r2SCAN with HSE06 band edges predicts that oxygen incorporated on the phosphorus sublattice (OP) in InSiP3 [Pnma] (4c position, (x, y, z) = (0.13, 0.25, 0.1), growth chemical potentials minimizing the defect's E_form) has a formation energy with Fermi level in mid gap of 2.00 eV.

r2SCAN+rVV10 with HSE06 band edges predicts that Dy replacing In in AlInSb2 [P-4m2] (growth conditions most conducive to defect formation) has a formation energy with Fermi level in mid gap of 1.88 eV.

r2SCAN+rVV10 with HSE06 band edges predicts that chlorine on the oxygen site (ClO) in Au(SeO3)Cl [P-1] (2i site, fractional coordinates 0.34, 0.65, 0.05, in equilibrium with the competing phases the host would decompose into) (remark: further charges may be stable) has a formation energy with Fermi level in mid gap of 0.85 eV.

r2SCAN with HSE06 band edges gives Se on Al's site in chalcopyrite CuAlSe2 [I-42d] (in the growth that favours it most) a formation energy with Fermi level in mid gap of 1.54 eV.

r2SCAN with HSE06 band edges gives Bi on Ir's site in BiGaIr2S6 [P21/m] (site 2e at 0.46 0.25 0.35, in the growth that favours it most) (remark: further charges may be stable) a formation energy with Fermi level in mid gap of 1.44 eV.

r2SCAN with HSE06 band edges gives praseodymium incorporated on the strontium sublattice (PrSr) in Ba3SrO4 [Cmmm] (in the growth environment that most promotes this defect) (remark: further charges may be stable) a formation energy with Fermi level in mid gap of -1.68 eV.

r2SCAN with HSE06 band edges predicts that copper on the yttrium site (CuY) in YCuSe2 [C2/m] (in the growth environment that most promotes this defect) (remark: further charges may be stable) has a formation energy with Fermi level in mid gap of 0.41 eV.

r2SCAN with HSE06 band edges predicts that P on Si's site in ZnGa2SiAs4 [I-42m] (in the growth that favours it most) has a formation energy with Fermi level in mid gap of 1.19 eV.

r2SCAN with HSE06 band edges gives N vacancy in In3GaN4 [Cm] (site 2a at 0.43 0 0.1, in equilibrium with the phases into which the crystal would decompose) (remark: further charges may be stable) a formation energy with Fermi level in mid gap of 0.02 eV.

r2SCAN with HSE06 band edges predicts that calcium on the zinc site (CaZn) in CaZn(CO3)2 [R-3] (in the growth environment that most promotes this defect) (remark: further charges may be stable) has a formation energy with Fermi level in mid gap of 0.42 eV.

r2SCAN with HSE06 band edges predicts that Ce on Ta's site in CsTaB2O6 [Pmn21] (in the growth that favours it most) has a formation energy with Fermi level in mid gap of 1.41 eV.

r2SCAN with HSE06 band edges gives an oxygen monovacancy (VO) in BiBO3 (bismuth orthoborate) [P21/c] (Wyckoff 4e, fractional coordinates (0.26, 0.02, 0.36), defect formation energy minimized over allowed chemical potentials) (remark: further charges may be stable) a formation energy with Fermi level in mid gap of 1.70 eV.

r2SCAN+rVV10 with HSE06 band edges gives Si on Al's site in AgCdAlTe3 [Cm] (in the growth that favours it most) a formation energy with Fermi level in mid gap of 0.89 eV.

r2SCAN with HSE06 band edges predicts that an oxygen monovacancy (VO) in Sn3GeO8 [Immm] (defect at 8m (0.27, 0, 0.19), formation energy minimized over allowed chemical potentials) has a formation energy with Fermi level in mid gap of -0.33 eV.

r2SCAN+rVV10 with HSE06 band edges gives a tin monovacancy (VSn) in Sn3O4 (tritin tetroxide) [P21/c] (Wyckoff 4e, fractional coordinates (0.33, 0.0, 0.71), defect formation energy minimized over allowed chemical potentials) (remark: further charges may be stable) a formation energy with Fermi level in mid gap of 3.67 eV.

r2SCAN with HSE06 band edges predicts that Mg on Na's site in Na3As [P63/mmc] (site 2b at 0 0 0.25, in the growth that favours it most) has a formation energy with Fermi level in mid gap of -0.43 eV.

r2SCAN+rVV10 with HSE06 band edges predicts that tin on the protactinium site (SnPa) in K3PaSn2S6 [C2/m] (in the growth environment that most promotes this defect) has a formation energy with Fermi level in mid gap of 0.59 eV.

r2SCAN with HSE06 band edges predicts that selenium on the sulfur site (SeS) in Zn2SeS [P-4m2] (in the growth environment that most promotes this defect) has a formation energy with Fermi level in mid gap of 0.02 eV.

r2SCAN with HSE06 band edges predicts that a hydrogen interstitial defect (H_i) in LaCuTeS [P21/c] (in the growth environment that most promotes this defect) has a formation energy with Fermi level in mid gap of 1.73 eV.

r2SCAN+rVV10 with HSE06 band edges predicts that a lithium interstitial defect (Li_i) in alpha-molybdenum(VI) oxide [Pnma] (reservoirs: phases into which the host would decompose) (remark: further charges may be stable) has a formation energy with Fermi level in mid gap of -0.06 eV.

r2SCAN with HSE06 band edges gives an oxygen monovacancy (VO) in tetragonal tungsten(VI) oxide [P4/ncc] (4c position, (x, y, z) = (0.25, 0.25, 0.5), growth chemical potentials minimizing the defect's E_form) (remark: further charges may be stable; The perfect crystal gains by a distortion that a defect or a carrier set off in the larger supercell, so it is probably unstable at 0 K, and these numbers are for the undistorted form) a formation energy with Fermi level in mid gap of -2.22 eV.

r2SCAN+rVV10 with HSE06 band edges predicts that nitrogen incorporated on the selenium sublattice (NSe) in Ge8Se7S [P-1] (Wyckoff position 2i (0.39, 0.41, 0.65), at the chemical potential limit that most favours the defect) (remark: further charges may be stable) has a formation energy with Fermi level in mid gap of 1.77 eV.

r2SCAN with HSE06 band edges predicts that Fe on Dy's site in Dy2O3 [P-3m1] (in the growth that favours it most) has a formation energy with Fermi level in mid gap of 1.47 eV.

r2SCAN+rVV10 with HSE06 band edges predicts that nitrogen incorporated on the tellurium sublattice (NTe) in Ag2HgSnTe3S [Cm] (4b lattice site, (x, y, z) = (0.12, 0.24, 0.73), growth limit where this defect forms most easily) has a formation energy with Fermi level in mid gap of 3.70 eV.